formula; symmetry; functional; result
Cu3NbTeSe3; R3m; r2SCAN; "Pugh's ductility index (B/G) 1.52; longitudinal speed of sound 3.53 km/s; transverse acoustic velocity 2.09 km/s; Debye velocity 2.32 km/s; Debye temperature 240 K; theoretical minimum κL 0.52 W m⁻¹ K⁻¹"
KIrP; No. 64; the RPA on formation and cohesion (on r2SCAN's orbitals); formation energy from exact exchange plus RPA correlation (EXX+RPA) -0.469 eV per atom
Ag2F3; No. 123; r2SCAN; calculated Eg 0.00 eV
ordered In0.8Al0.2Sb; No. 160; PBEsol; lowest optical phonon frequency at Γ (imaginary shown as negative) 25.24 cm^-1